Calculated properties

Task: estimate the DFT (PBEsol) result for orthorhombic HgZn₃SeTe₃ (space group Amm2) (remark: doubtful: the gap is so narrow that the bands may be crossed or inverted).
Answer: calculated Eg^dir 0.069 eV

Q: What does r2SCAN meta-GGA give for rhombohedral LuAl(BO₃)₂ (space group R3̄)?
A: The band gap Eg neglecting spin-orbit coupling (r2SCAN) is 6.49 eV.

Q: What does HSE06 hybrid DFT give for Ca3Hf2TiAs6 (space group C2/m)?
A: The calculated energy band gap is 0.00 eV.

Q: What does r2SCAN meta-GGA give for tetragonal Y₁₄ScZr (space group P4/mmm)?
A: The maximum sphere-projected spin moment is 1.17 μB.

Task: estimate the r2SCAN meta-GGA result for tetragonal LaThCo₄B₄ (space group P4/mmm).
Answer: E_f -0.46 eV atom⁻¹

Task: estimate the r2SCAN meta-GGA result for K3Cu2Cl9 (space group P-3m1).
Answer: net spin moment 0.00 μ_B/atom

Task: estimate the r2SCAN+rVV10 result for triclinic Sn₂H₃CPO₃Cl₂ (space group P1̄).
Answer: E above hull 0.0 meV atom⁻¹, cohesive energy 4.26 eV atom⁻¹, ρ 3.51 g/cc and ΔHf (incl. SOC) -1.228 eV atom⁻¹

Q: What does HSE06+BSE give for monoclinic K₂CO₃ (space group P2₁/m)?
A: The binding energy of the first direct exciton is 2.462 eV and the n at 589 nm including e–h interaction is 1.605.
Experiment gives K2CO3 (monoclinic) a refractive index of 1.426 (at 589 nm, lower of two listed indices).